Computed values

We ran r²SCAN+rVV10 on FrAgPuS₃ (Cmcm) and found that its effective density of states at the valence band edge at 300 K is 6.3e+19 cm^-3, its ΔE to next VB (same spin) is 0.22 eV and its splitting between the highest spin-up and highest spin-down valence states is 0.42 eV.

We ran r²SCAN with spin–orbit coupling on SrPd (Cmcm) (remark: The undoped crystal's own electrons and holes change the coefficient by 10 μV/K or more up to 10²¹ per cm³ at 300 K, up to 10²¹ at 600 K and up to 10²¹ at 900 K, and the second set's often at heavier doping and lower temperature too. Those values, of which some even have their sign reversed, hang on the overlap, and on giving electrons and holes the same relaxation time) and found that its undoped thermopower S at 300 K with relaxation time inversely proportional to the DOS is -44 μV/K, its undoped thermopower S at 600 K with relaxation time inversely proportional to the DOS is -60 μV/K and its undoped thermopower S at 900 K with relaxation time inversely proportional to the DOS is -63 μV/K.

We ran r²SCAN on Co₃Si₄ (C2/m) and found that its second-order elastic constant C11 is 310 GPa, its second-order elastic constant C12 is 117 GPa, its second-order elastic constant C13 is 96.6 GPa, its second-order elastic constant C22 is 255 GPa, its second-order elastic constant C23 is 136 GPa and its second-order elastic constant C33 is 300 GPa.

We ran r²SCAN+U on CaLaCrMoO₆ (Pc) and found that its EFG tensor eigenvalue Vzz for Mo is -11.4 ×10²¹ V/m², its asymmetry parameter of the electric field gradient at Mo is 0.22, its Mo quadrupolar coupling constant CQ (absolute value) is 6.06 MHz and its highest zero-field quadrupole resonance frequency of the Mo nuclei is 1.80 MHz.

When Br replacing Se (Br_{Se}) in silicon(IV) selenide (SiSe₂) (P2₁/c) (atomic position 4e: 0.28, 0.03, 0.62) is calculated with r²SCAN+rVV10 with HSE06 band edges, the ZPL of the conduction-band-to-defect transition (initial charge state 0) is 1.55 eV and the Franck–Condon shift for electron capture at charge 0 is 1.42 eV.

When Mg₂HgZnS₄ (Cm) ((010)-plane biaxial strain: -3%) is calculated with PBEsol+D3(BJ), the V/N is 21.2 Å^3/atom.

When Hf₂ZrAl₃ (Cmmm) is calculated with HISS, the density of states within about 0.2 eV of the Fermi energy is 0.500 states/eV per atom.

We ran GGA-PBEsol on Ba2Bi3 (Immm) (+2% biaxial strain in the (001) plane, other dimensions held) and found that its frequency of the lowest Γ-point optical mode (negative values denote imaginary frequencies) is 38.79 1/cm.